DFT results

Within vdW-DF3-opt1, K3H2Cl (P-3m1) is found to have a volume of the unit cell of 144.6 Å³ and a number of formula units Z of 1.
dilithium metasilicate (No. 20) was studied in r²SCAN, where its cell volume (24 atoms) equals 232.6 Å³ and its volume per atom equals 9.690 Å³.
Cs$_2$AuH$_5$ (No. 107) was studied in r²SCAN, where its unit cell volume equals 371.0 Å³ and its number of atoms in the cell equals 16.
Al4TeSeS2 (R3m) was studied in rVV10, where its unit-cell volume (hexagonal axes, 24 atoms) equals 610.8 Å³.
Ca$_4$Ag$_3$AuAs$_4$ (No. 44) was studied in r²SCAN, where its unit-cell volume equals 536.4 Å³, its number of formula units Z equals 2 and its volume per atom equals 22.35 Å³.
Within MS2, Tl$_2$Y$_2$S$_3$O (No. 6) is found to have a volume of the unit cell of 194.7 Å³ and a number of atoms in the cell of 8.
Within vdW-DF-cx+U, ErPdSb (No. 216) is found to have a unit cell volume of 273.6 Å³ and a number of formula units Z of 4.
RbBiS$_2$ (No. 166) was studied in r2SCAN+rVV10, where its volume of the conventional unit cell (hexagonal axes) equals 340.1 Å³, its number of atoms in the cell equals 12 and its volume per atom equals 28.34 Å³.
Within r²SCAN, CuBS$_2$ (No. 115) is found to have a conventional cell volume (Z = 1) of 56.44 Å³.
K$_2$PH$_2$ (No. 8) was studied in GGA-PBEsol, where its unit cell volume (Z = 4) equals 447.6 Å³.
Within r²SCAN, BiInO4 (P21/c) is found to have a conventional cell volume of 160.8 Å³ and a number of atoms in the cell of 12.
Within GGA-PBEsol, Al$_4$P$_3$N (No. 160) is found to have a conventional cell volume (hexagonal axes, 24 atoms) of 426.5 Å³ and a volume per atom of 17.77 Å³.
PdNi2AuIn6 (Pm) was studied in SevenNet-0 (machine-learned potential), where its volume of the conventional unit cell (Z = 1) equals 200.1 Å³.
Within r²SCAN, BaSr2Sn3O9 (P4/mmm) is found to have a cell volume V of 205.2 Å³, a number of formula units Z of 1 and a volume per atom of 13.68 Å³.
La4Ni3O9 (Immm) was studied in r2SCAN+U, where its cell volume V (32 atoms) equals 414.7 Å³.
BaAlSiH (No. 156) was studied in r²SCAN, where its unit cell volume (Z = 1) equals 84.88 Å³.